r²SCAN predicts that the barium 3d core state in Ba$_{2}$CuSi$_{2}$O$_{7}$ (space group P$\bar{4}$2$_{1}$m, no. 113) (reference: barium, in space group 229) has a binding energy from the valence band top of 778.62 eV, a binding energy shift of -1.88 eV, an initial state part of the shift of -4.09 eV and a screening part of the shift of 2.21 eV.